ZnIn2SnP4 (I-42m) by Boltzmann equation in r²SCAN+rVV10 → off-diagonal fraction κ_OD/κ_L at 300 K (BTE, r2SCAN) 0.18 %, κ_ph anisotropy ratio (max/min, 300 K, r2SCAN-BTE) 1.00, r2SCAN BTE phonon thermal conductivity κ_ph in the direction of poorest heat conduction at 300 K 39.70 W m-1 K-1, average phonon broadening relative to mode frequency at 300 K from the BTE with the r2SCAN functional 0.33 %, average κ_lat (r2SCAN+vdW, 300 K) 39.7 W m-1 K-1